DFT results

Crystal  Symmetry  Case  measured  Method  Remark  Result
La(H2PO2)3  P-1  holes  -  r²SCAN+SOC  -  Seebeck coefficient at 600 K (doping 1e+18 per cm³) 702 μV/K; Seebeck coefficient at 600 K (doping 1e+19 per cm³) 503 μV/K; Seebeck coefficient at 600 K (doping 1e+20 per cm³) 306 μV/K; Seebeck coefficient at 600 K (doping 1e+21 per cm³) 110 μV/K
C<sub>19</sub>H<sub>19</sub>NO  Cc, no. 9  -  -  r²SCAN+rVV10  -  hole mass (along c) 2.1 m_e
Ga<sub>3</sub>Zn<sub>2</sub>Mg<sub>3</sub>  Cmcm, no. 63  -  -  r²SCAN  -  interband ε2 (3 eV) 15; interband ε2 (5 eV) 2.8
Sr<sub>3</sub>B<sub>2</sub>Se<sub>6</sub>  C2/c, no. 15  300 K  -  r²SCAN+rVV10  -  median free path (heat carriers) 17 nm; median speed (heat carriers) 2.0 km/s; median lifetime (heat carriers) 7.4 ps
NbZr<sub>3</sub>Si<sub>4</sub>  Pm, no. 6  -  -  r²SCAN+SOC  -  density of states within about 0.2 eV of the Fermi level 0.390 states/eV per atom
GeTe  Cmcm, no. 63  -  GeTe (R3m): thermal conductivity = 3 W/(m K) (300 K, lattice part)  Boltzmann equation in r²SCAN+D4  without scattering by electrons  mean lattice thermal conductivity in r2SCAN with dispersion forces at 300 K 4.2 W/(m K); lattice thermal conductivity in its worst direction at 300 K by the Boltzmann equation in r2SCAN 0.78 W/(m K); ratio of the best direction's lattice thermal conductivity to the worst's at 300 K by the Boltzmann equation in r2SCAN 7.66
C15 Co<sub>2</sub>Ti  Fd-3m, no. 227  Bi in dilute solid solution  -  r²SCAN  it replaces Ti; with a chemical potential of -0.82 eV for the replaced atom  heat of solution from its element 1.06 eV
NbAg<sub>3</sub>S<sub>4</sub>  P-43m, no. 215  interstitial H atom, optimal growth conditions for forming the defect  -  r²SCAN+rVV10 with HSE06 band edges  -  formation energy with Fermi level in mid gap 2.14 eV
Ca3Cr2Si3O12  Ia-3d  -  -  HSEsol  -  spin moment of Cr 2.44 μB
Li<sub>4</sub>TeO<sub>5</sub> (-111) surface  P-1, no. 2  terminated by Li over Li and O, from the bulk band edges  -  r²SCAN  -  surface electron affinity 2.58 eV
Sc6O  R-3  -  -  r²SCAN+rVV10  -  bulk modulus 73 GPa
AlMoB MAB phase  -  -  -  HSE06+SOC  -  undoped Seebeck coefficient with scattering by density of states (300 K) -10 μV/K; undoped Seebeck coefficient with scattering by density of states (600 K) -14 μV/K; undoped Seebeck coefficient with scattering by density of states (900 K) -16 μV/K
Co<sub>2</sub>Fe<sub>3</sub>Mn<sub>2</sub>  Cm, no. 8  -  -  r²SCAN  -  magnetic moment 2.67 μB per atom
CoAl6  Cmcm  -  -  r²SCAN  -  states at the Fermi level per eV per atom of its element (Co 3d) 0.80; states at the Fermi level per eV per atom of its element (Al 3p) 0.20
PaSiBr  R-3m, no. 166  -  -  HSE06  -  calculated band gap 0.00 eV
Hg<sub>0.486</sub>Zn<sub>0.514</sub>Se  F-43m, no. 216  chemically disordered alloy  -  HSE06  -  calculated band gap with spin-orbit coupling 0.90 eV; calculated gap bowing 0.68 eV
AgYBaSSe<sub>2</sub>  Cmcm, no. 63  -  -  PBEsol  -  formation energy -1.64 eV per atom
CuCaBaTe<sub>3</sub>  Cmcm, no. 63  -  -  r²SCAN+rVV10  -  states at Fermi level with spin-orbit coupling 0.49 per eV per atom
2H-MoTe<sub>2</sub>  -  -  -  HSE06 with spin-orbit coupling  -  excess of the least direct gap over the band gap by HSE06 with spin-orbit coupling 0.09 eV; narrowing of HSE06's band gap by spin-orbit coupling 0.05 eV
MnCa<sub>2</sub>O<sub>4</sub>  Cmce, no. 64  -  -  r²SCAN+U  -  bulk over shear modulus 1.89; longitudinal sound speed 8.04 km/s; transverse sound speed 4.48 km/s; mean sound speed 4.99 km/s; Debye temperature 658 K; minimum lattice thermal conductivity 1.9 W/(m K)
GeSb<sub>4</sub>Te<sub>6</sub>S  P-3m1, no. 164  -  -  r²SCAN+rVV10  -  bulk over shear modulus 1.53; longitudinal sound speed 3.21 km/s; transverse sound speed 1.90 km/s; mean sound speed 2.10 km/s; Debye temperature 201 K; minimum lattice thermal conductivity 0.40 W/(m K)
YbAgO2  R-3m  -  -  r²SCAN  -  bulk modulus 119 GPa
Fe<sub>5</sub>Hf  F-43m, no. 216  under biaxial strain of -1% in the (001) plane  -  r²SCAN  -  volume 13.2 Å³ per atom
SrMnRuGe2  I-4m2  -  -  r²SCAN  -  nearest neighbours (Mn–Ge) 2.48 Å; nearest neighbours (Ru–Ge) 2.48 Å; nearest neighbours (Sr–Ge) 3.26 Å
Ca2Ir5B4  Fmmm  -  -  r²SCAN  -  formation energy -0.71 eV per atom
GaZnNi  P4<sub>2</sub>/mmc, no. 131  -  -  PBEsol  -  logarithmic mean energy of the phonons that couple 14.0 meV; product of λ and the phonons' mean square energy 84 meV²
V<sub>2</sub>PdBaO<sub>8</sub>  P-3, no. 147  -  -  r²SCAN  -  nearest neighbours (V–O) 1.65 Å; nearest neighbours (Pd–O) 1.97 Å; nearest neighbours (Ba–O) 2.94 Å
C<sub>16</sub>H<sub>28</sub>N<sub>2</sub>O<sub>5</sub>  P1, no. 1  -  -  r²SCAN+rVV10  -  bulk over shear modulus 1.97; longitudinal sound speed 4.14 km/s; transverse sound speed 2.28 km/s; mean sound speed 2.54 km/s; Debye temperature 375 K; minimum lattice thermal conductivity 1.2 W/(m K)
Tl<sub>3</sub>B<sub>3</sub>Se<sub>10</sub>  P-1, no. 2  -  -  HSE06  -  calculated band gap 2.13 eV
PtLa<sub>2</sub>RaO<sub>5</sub>  P4/mbm, no. 127  -  -  r²SCAN  -  formation energy -2.88 eV per atom
AgRh<sub>2</sub>NiSc<sub>4</sub>  R-3m, no. 166  -  -  r²SCAN  -  unscreened plasma energy of free electrons 4.93 eV; lowest plasmon 12.40 eV; plasmonic quality −ε1/ε2 at 633 nm 0.44; sunlight absorbed by an opaque piece 40 %; daylight through a 10 nm film 51 %; width of hyperbolic range 0.00 eV
MgIn<sub>8</sub>Se<sub>7</sub>  P3m1, no. 156  large pair separation  -  r²SCAN+rVV10  -  lattice constant a 7.994 Å; lattice constant c 16.46 Å; shortest distance between the two Mg atoms 4.623 Å